Calculated properties

With DFT-r2SCAN, we obtain for tetragonal ordered LaPd$_{2}$Sn$_{0.5}$Ge$_{1.5}$ (P$\bar{4}$m2, No. 115) an imaginary dielectric function ε$_{2}$ (interband only) at 0.5 eV of 57, an imaginary dielectric function ε$_{2}$ (interband only) at 0.75 eV of 36, an imaginary dielectric function ε$_{2}$ (interband only) at 1 eV of 26, an imaginary dielectric function ε$_{2}$ (interband only) at 1.25 eV of 21, an imaginary dielectric function ε$_{2}$ (interband only) at 1.5 eV of 16 and an imaginary dielectric function ε$_{2}$ (interband only) at 2 eV of 13.
With DFT-r2SCAN, we obtain for monoclinic In$_{2}$Zn$_{2}$Ag (C2/c, No. 15) an imaginary dielectric function ε$_{2}$ (interband only) at 3 eV of 7.5 and an imaginary dielectric function ε$_{2}$ (interband only) at 5 eV of 2.4.